First-principles data

Formula, Symmetry, System, Theory, Result
orthorhombic Ba2Mg4CoPt, Amm2, Amm2 order with 67% unlike pairs, HSE06, density of states within about 0.4 eV of the Fermi energy 0.494 states/eV per atom; spin polarization near the Fermi level -0.02 %; largest on-site spin moment 1.971 μB
orthorhombic Ba5Pt2In, Fmmm, -, r2SCAN, density of states within about 0.4 eV of the Fermi energy 0.711 states/eV per atom
tetragonal Hf4ZnGa, P4/mcc, -, vdW-DF3-opt1, density of states within about 0.4 eV of the Fermi energy 1.077 states/eV per atom
Pt2CuAl, Pmmm, "neutral Al vacancy, 32-atom cell", HSE03, density of states within about 0.4 eV of the Fermi energy 0.247 states/eV per atom
monoclinic FeCoPd4Ni5, Cm, +1.5% biaxial strain in the (001) plane, BEEF-vdW, density of states within about 0.4 eV of the Fermi energy 1.097 states/eV per atom; spin polarization near the Fermi level -63.87 %; largest on-site spin moment 2.938 μB
MnRh2Ga, Fm-3m, -, PBEsol, density of states within about 0.4 eV of the Fermi energy 0.602 states/eV per atom; spin polarization near the Fermi level 78.92 %; largest on-site spin moment 3.405 μB
hexagonal CuNiO2, P6_3/mmc, "Co at the Ni position (Co_{Ni}), 1 in 8", mBEEF, density of states within about 0.4 eV of the Fermi energy 0.383 states/eV per atom; spin polarization near the Fermi level 95.53 %; total spin magnetic moment of the cell 7 μB; largest on-site spin moment 1.158 μB
D019 WIr3, -, -, WC, density of states within about 0.4 eV of the Fermi energy 0.568 states/eV per atom